Calculated properties

r2SCAN predicts that a (101)-oriented surface of ScCoSi in Pnma has an adsorption energy of whole NH3 in r2SCAN of -1.10 eV.